DFT results

NiPd₈Cu₂ in C2/m, no. 12 | r2SCAN + spin-orbit coupling | Cu orbital magnetic moment (spin quantization axis along b) 0.002 μ_B
VCrSi₄ in P2, no. 3 | DFT-r2SCAN | formation enthalpy -0.3 eV per atom
Sr₂Zn₅Al₃ in P-4m2, no. 115 | DFT-r2SCAN | V_zz at the Sr nucleus 2.05 ×10²¹ V/m² | asymmetry parameter η of the Sr EFG tensor 0.20 | size of the Sr NMR quadrupolar coupling C_Q 15.1 MHz | highest nuclear quadrupole resonance frequency of strontium 2.51 MHz
InGaZnO₄ in P2/m, no. 10, Sn hopping between interstitial positions, ordered crystalline, 4+ charge state | DFT-HSE06 (remark: In r2SCAN a form with the displaced host atom further from the guest, or the host further rearranged, lies up to 0.9 eV below the lowest compact form) | migration energy along [0 1 0] 1.31 eV
ordered HfV₃Si₀.₅Ge₁.₅ in C2, no. 5 | PET-OMat-S (machine-learned potential) | formation enthalpy -0.3 eV per atom
ordered Cd₀.₈Zn₀.₂S₀.₈Te₀.₂ in R3m, no. 160 | DFT-HSE06 | calculated width of the largest electronic gap close to E_F 0.566 eV | calculated energy gap between occupied and unoccupied states 0.566 eV
CrSnO₄ in C2/m, no. 12 | r2SCAN+U | magnetic polarization J 0.36 T
Ge₃Te₂Se in P3m1, no. 156 | r2SCAN + spin-orbit coupling (remark: The undoped crystal's own electrons and holes change the coefficient by 10 μV/K or more up to 10¹⁸ per cm³ at 600 K and up to 10¹⁹ at 900 K, and the second set's often at heavier doping and lower temperature too. Those values, of which some even have their sign reversed, hang on the gap, and on giving electrons and holes the same relaxation time. r2SCAN usually makes a gap too narrow. HSE06 gives these bands a gap of 0.57 eV) | undoped electrical conductivity over relaxation time along the a axis at room temperature 0.00073 ×10¹⁸ per Ω m s | undoped electrical conductivity over relaxation time along the a axis at 600 K 0.14 ×10¹⁸ per Ω m s | undoped electrical conductivity over relaxation time along the a axis at 900 K 1.2 ×10¹⁸ per Ω m s | conductivity-to-relaxation-time ratio (undoped, c direction, 600 K) 0.16 ×10¹⁸ per Ω m s | conductivity-to-relaxation-time ratio (undoped, c direction, 900 K) 1.2 ×10¹⁸ per Ω m s
Ni13O20 in P-1 | r2SCAN+U | maximum on-site magnetic moment 1.55 μ_B | magnetic polarization J 0.46 T | E(lowest non-FM order) − E(FM) 4 meV per magnetic atom
YGa3N4 in I-42m | RPA@r2SCAN | formation enthalpy -0.7 eV per atom
LiRhSe₂ in P-3m1, no. 164, 4 GPa | DFT-HSE06 | calculated bandgap 1.0 eV
Sr3ScP3 in Pnma, at 300 K | r2SCAN+rVV10 | cubic anharmonic force as a percentage of the harmonic force at classical thermal displacements 17 | percentage contribution of four-phonon processes to the scattering of heat-carrying phonons 7 | percentage of κ_lat carried by phonon coherences 9
Rb₂HfFBr₅ in I4mm, no. 107 | DFT-r2SCAN (remark: doubtful) | electron effective mass 1.56 m_e
CsRbGeO₂S in C2/m, no. 12 | r2SCAN shifted to the HSE06 gap | static index of refraction (electronic only) 1.77 | ion-clamped dielectric constant 3.12 | real part of the complex refractive index at 589 nm 1.80 | static electronic birefringence 0.147 | Δn at 589 nm 0.166 | Abbe number 31
Ti₂VFe₃ in P6₃/mmc, no. 194 | DFT-PBEsol | ρ_calc 6.97 g cm⁻³ | energy above the convex hull of competing phases 46 meV atom⁻¹ | DOS at E_F 1.08 per eV per atom
Rb₅PtO₂Se in P4/mmm, no. 123 | r2SCAN+rVV10 | m_e* (∥ ab) 27 m_e
ordered MgTe₀.₅S₀.₅ in P3m1, no. 156, H interstitial defect | DFT-HSE06 | (+/-) charge transition level above the VBM 1.25 eV | (+/-) charge transition level below the CBM 1.15 eV
Ca₃AuO in Pm-3m, no. 221, 197Au Mössbauer parameters | DFT-r2SCAN | Au quadrupole splitting 0.00 mm/s
ZrF₄ in P2₁/c, no. 14, Al substituting for Zr | r2SCAN with HSE06 band edges (remark: further charges may be stable) | no. of unpaired electrons for defect charge 0 1 | no. of unpaired electrons for defect charge -1 0.00
BaZn₃F₉ in P6/mmm, no. 191 | DFT-r2SCAN | ρλ along the worst axis 60.9 ×10⁻¹⁶ Ω m² | transport spin polarization -67 %
LiCl·2H₂O in P2₁/c, no. 14 | r2SCAN+rVV10 | size of the Cl NMR quadrupolar coupling C_Q 2.92 MHz | highest nuclear quadrupole resonance frequency of chlorine 1.47 MHz
Ga₂RuO₅ in R-3m, no. 166 | DFT-r2SCAN | calculated bandgap 0.0 eV
Co₄Pd in I4/m, no. 87, double counting: fixed, bands: pbesol, kelvin: 600 | PBEsol+DMFT at 600 K with a fixed double counting | magnetic-ion character at the poorer band edge in DMFT, set to 0 if gapless or if a wide band determines the gap 0.00 %
Y₃Pd₂Au in P2₁/m, no. 11 | DFT-r2SCAN | R at λ = 450 nm 41 % | R at λ = 550 nm 50 % | R at λ = 633 nm 54 % | R at λ = 650 nm 55 %
NaBiCu2F8 in I422 | r2SCAN+U | n(F 2p) per atom summed over filled states 5.7 | normalized first moment of the occupied F 2p projected density of states about the VBM -2.74 eV
RbKCrO₃ in P-1, no. 2 | r2SCAN + spin-orbit coupling | magnetic anisotropy energy (MAE) 0.016 meV per magnetic atom | spin-only saturation magnetization μ₀M_s 0.24 T
CuSCN in P6₃mc, no. 186, electron self-trapping | DFT-r2SCAN | energy gain upon self-trapping 0.42 eV | trap level below the conduction band edge 1.74 eV | strain energy of the distorted lattice 1.32 eV
Ca₃Ce₂ThP₆ in C2/m, no. 12 | DFT-HSE06 | calculated bandgap 1.1 eV
Li₆CuB₄O₁₀ in P-1, no. 2 | r2SCAN+U | n(Cu 3d) per atom summed over filled states 9.2 | normalized first moment of the occupied Cu 3d projected density of states about the VBM -3.18 eV | n(B 2p) per atom summed over filled states 1.1 | normalized first moment of the occupied B 2p projected density of states about the VBM -4.98 eV | n(O 2p) per atom summed over filled states 5.1 | normalized first moment of the occupied O 2p projected density of states about the VBM -3.24 eV
Bi₂In₄S₉ in P2₁/m, no. 11 | r2SCAN+rVV10 shifted to the HSE06 gap | calculated excess of the optical onset over the energy gap 0.22 eV | photon energy at which the direct absorption coefficient reaches 10 μm⁻¹ 3.07 eV | absorption coefficient at 589 nm from direct transitions 0.00 per μm | ideal solar conversion efficiency of a 0.5 micron thick PV cell without phonon-assisted absorption 8.9 %
Mo2NiRh in Pmmn | DFT-r2SCAN | L* value 83 | CIELAB red-green coordinate a* -1 | colour coordinate b* -1 | chroma (C*_ab) 1
YbMo6S8 in R-3 | DFT-r2SCAN | bare Drude plasma energy 1.44 eV | lowest of the three principal unscreened plasma energies 1.28 eV | ħω of the lowest plasmon 22.04 eV | opaque-surface solar absorptance α_sol 62 % | daylight transmission at 10 nm thickness 25 % | width of the photon-energy range with hyperbolic dispersion 0.00 eV